La4PdSeSO (space group P-1) by PBEsol => cell volume V (Z = 2) 379.5 Å³
ZnCu2SiTe2Se2 (space group P1) by r2SCAN => unit cell volume (8 atoms) 190.0 Å³
ReMoS2Te2 (space group Imm2) by MACE-MPA-0 (machine-learned potential) => unit cell volume 533.0 Å³, number of formula units Z 4, volume per atom 22.21 Å³
cobalt monotelluride (CoTe) (space group P63/mmc) by LDA => cell volume V (Z = 2) 67.13 Å³
Hf5TaN6 (space group Amm2) by SevenNet-0 (machine-learned potential) => cell volume (24 atoms) 276.8 Å³
Ga27As26N (space group F-43m) by HSE06 => cell volume V (Z = 4) 4838 Å³
Ni2Co2Ru (space group C2/m) by r2SCAN => volume of the unit cell (Z = 2) 113.5 Å³
rock-salt LaS (space group Fm-3m) by PBE+D3(BJ) => cell volume 197.2 Å³, number of formula units Z 4, volume per atom 24.65 Å³